Computed values

Q: What does DFT (r2SCAN) give for EuSiN2 (space group I-42d)?
A: The hole mass (in the ab plane) is 16 m_e and the hole mass (along c) is 16 m_e.